{"formula": "CdZnTe2", "sg": "R3m", "xc": "GGA-PBEsol", "V/N [A^3/atom]": 31}
{"formula": "Hf2ZnGa", "sg": "I4/mmm", "xc": "GGA-PBE", "V/N [A^3/atom]": 18}